r2SCAN+U gives CsNpVI6 [P312] a magnetisation of 0.18 T. r²SCAN gives La5Ga2 [Ibam] a unscreened plasma energy of free electrons of 2.51 eV, a least unscreened plasma energy over polarisations of 2.05 eV, a lowest plasmon of 11.21 eV, a plasmonic quality −ε1/ε2 at 633 nm of 0.30, a sunlight absorbed by an opaque piece of 34 % and a daylight through a 10 nm film of 18 %. r²SCAN predicts that Cs2KIrO6 [Fm-3m] has a mean electron effective mass of 1.40 electron masses. GGA-PBEsol gives LiZrRhGe [F-43m] a lowest optical phonon at the zone centre (negative if imaginary) of 178.4 cm⁻¹, a mean electronic relative permittivity of 17.75, a long-wavelength refractive index (mean over directions) of 4.213 and a birefringence (extraordinary less ordinary index) of 0.000.